Calculated properties

rhombohedral MnMgF₆ in R3̄, no. 148 | Meep, on r2SCAN+U with the gap of HSE06 | wire-grid extinction ratio at 248 nm: 0.0 dB | wire-grid transmittance at 248 nm: 99 %
cubic In₄Na₁₆GeTe₁₂ in I23, no. 197 | Meep, on r2SCAN with the gap of HSE06 | wire-grid extinction ratio at 248 nm: 41.6 dB | wire-grid transmittance at 248 nm: 43 %
orthorhombic Ta₂Bi₄SrO₁₁Te in Pmc2₁, no. 26, gap: HSE06, wavelength: 248, period: 100, width: 30, height: 240 | Meep, on r2SCAN with the gap of HSE06 (remark: a lower bound) | wire-grid extinction ratio at 248 nm: 63.8 dB
4H-silicon carbide in P6₃mc, no. 186, gap: own, wavelength: 248, period: 100, width: 30, height: 150 | Meep, on r2SCAN with the gap of ABINIT's r2SCAN | wire-grid extinction ratio at 248 nm: 7.2 dB | wire-grid transmittance at 248 nm: 61 %
orthorhombic AuSc₂ in Pnma, no. 62 | Meep, on r2SCAN | wire-grid extinction ratio at 248 nm: 19.7 dB | wire-grid transmittance at 248 nm: 46 %